indium vanadate-III (InVO4) | PET-OMAD-S (machine-learned potential) | min. optical phonon freq. at Γ (imag. as negative): 100.5 cm⁻¹ | average linear thermal expansion coefficient at 300 K: 5.579 10⁻⁶/K | Grüneisen parameter at 300 K: 0.560 | Cp at 300 K: 111.90 J/(mol K) | entropy at 298.15 K: 118.68 J/(mol K)
InTaTiC in P-6m2 | r²SCAN | energy above hull (E_hull): 0.0 meV/atom | atomization energy per atom: 6.33 eV/atom | DOS(EF): 0.35 per eV per atom | γ_bare: 3.28 mJ/(mol K²) | mass density: 9.75 g/cc | ΔHf (incl. SOC): -0.671 eV/atom
calcium pyrovanadate (Ca₂V₂O₇) in Ima2 | a learned potential, harmonic, on a structure that the potential relaxed and DFT didn't | upper-to-lower edge frequency ratio of the lowest phonon band gap (machine-learning potential, 1 if no gap): 1.06 | zero-point vibrational energy (ZPVE) from a machine-learning interatomic potential: 70.6 meV/atom | vibrational entropy at 298 K from a machine-learning potential: 205 J/(mol K); vs experimental value: Ca2V2O7 (P-1): standard entropy = 220.5 J/(mol K) (298 K)
RuTa₃ in Cmcm | r²SCAN | energy above hull (E_hull): 38 meV/atom | atomization energy per atom: 7.82 eV/atom | DOS(EF): 0.46 per eV per atom | γ_bare: 4.28 mJ/(mol K²) | mass density: 16 g/cc | ΔHf (incl. SOC): -0.282 eV/atom
SnGaZn₂Ba in I4mm | r²SCAN | energy above hull (E_hull): 26 meV/atom | atomization energy per atom: 2.65 eV/atom | DOS(EF): 0.33 per eV per atom | γ_bare: 3.85 mJ/(mol K²) | mass density: 6.37 g/cc | ΔHf (incl. SOC): -0.435 eV/atom
Ti4Mn4Al in Pmma, double counting: fixed, bands: pbesol, kelvin: 600 | PBEsol+DMFT at 600 K with a fixed double counting | magnetic-ion character at the poorer band edge in DMFT, set to 0 if gapless or if a wide band determines the gap: 0.00 % | electronic heat capacity coefficient by DMFT: 73.8 mJ/(mol K²)
Ga₅Ru₃Y₂ in Ibam | r²SCAN | energy above hull (E_hull): 11 meV/atom | atomization energy per atom: 4.72 eV/atom | DOS(EF): 0.57 per eV per atom | γ_bare: 13.5 mJ/(mol K²) | mass density: 7.78 g/cc
ordered CaCu₂As₁.₅P₀.₅ in P-4m2 | r²SCAN | energy above hull (E_hull): 40 meV/atom | atomization energy per atom: 3.75 eV/atom | DOS(EF): 0.32 per eV per atom | γ_bare: 3.80 mJ/(mol K²) | mass density: 5.71 g/cc
Co₂Nb₄N in Fd-3m | r²SCAN | lattice vibrational entropy at 50 K: 10.5 J/(mol K) | lattice vibrational entropy at 100 K: 51.1 J/(mol K) | lattice vibrational entropy at 200 K: 130.9 J/(mol K) | lattice vibrational entropy at 298 K: 189.0 J/(mol K) | lattice vibrational entropy at 600 K: 303.1 J/(mol K) | lattice vibrational entropy at 1000 K: 390.6 J/(mol K)
AlNi₂V in Fm-3m | PBEsol+DMFT | electronic heat capacity coefficient: 11.336 mJ/(mol K²); vs experimental value: Sommerfeld coefficient = 14.168 mJ/(mol K²) (Heusler)
Zn₅Cu₂Pt in I4/mmm | r²SCAN | energy above hull (E_hull): 20 meV/atom | atomization energy per atom: 2.86 eV/atom | DOS(EF): 0.25 per eV per atom | γ_bare: 4.72 mJ/(mol K²) | mass density: 10.2 g/cc | ΔHf (incl. SOC): -0.247 eV/atom
Sc₄GeCAs in I4mm | r²SCAN | energy above hull (E_hull): 61 meV/atom | atomization energy per atom: 5.36 eV/atom | DOS(EF): 0.64 per eV per atom | γ_bare: 10.57 mJ/(mol K²) | mass density: 4.28 g/cc
Ni3Si in Fm-3m | PBEsol+DMFT | electronic heat capacity coefficient: 7.652 mJ/(mol K²)
VSb₂Se₄ in C2/m | r2SCAN+rVV10 | lattice vibrational entropy at 50 K: 42.7 J/(mol K) | lattice vibrational entropy at 100 K: 112.0 J/(mol K) | lattice vibrational entropy at 200 K: 212.8 J/(mol K) | lattice vibrational entropy at 298 K: 278.6 J/(mol K) | lattice vibrational entropy at 600 K: 397.6 J/(mol K) | lattice vibrational entropy at 1000 K: 486.5 J/(mol K)
quaternary Heusler SnNiCoMn in F-43m | r²SCAN | energy above hull (E_hull): 0.0 meV/atom | atomization energy per atom: 4.18 eV/atom | DOS(EF): 0.22 per eV per atom | γ_bare: 2.12 mJ/(mol K²) | mass density: 8.79 g/cc | ΔHf (incl. SOC): -0.215 eV/atom
Sr3Co2O5Cl2 in Imm2 | r2SCAN+U | lattice vibrational entropy at 50 K: 25 J/(mol K) | lattice vibrational entropy at 100 K: 94 J/(mol K) | lattice vibrational entropy at 200 K: 223 J/(mol K) | lattice vibrational entropy at 298 K: 320 J/(mol K) | lattice vibrational entropy at 600 K: 514 J/(mol K) | lattice vibrational entropy at 1000 K: 662 J/(mol K)